Calculated properties

Na3ScP2O8 (C2/m)
functional: DFT (PBEsol)
cell volume (Z = 2): 331.7 Å³

AuKCl2 (R-3m)
functional: r2SCAN+rVV10
unit cell volume (hexagonal axes): 312.2 Å³
number of atoms in the cell: 12
volume per atom: 26.02 Å³

LaHfNO2 (Pmma)
functional: SevenNet-l3i5 (machine-learned potential)
conventional cell volume: 143.2 Å³
number of formula units Z: 2

MoSi2-type Hf2Cu (I4/mmm)
functional: DFT (PBEsol)
unit cell volume (Z = 2): 108.3 Å³